Computed values

1. SrPdBi [P-6m2]: r²SCAN+rVV10 first-neighbor distance r(Pd–Bi) 2.74 angstrom, first-neighbor distance r(Sr–Pd) 3.46 angstrom
2. CrNi₆Ga [No. 123]: r²SCAN n(Ga 4p) per atom summed over filled states 2.6, Ga 4p-band center vs. E_F (occupied states) -4.41 eV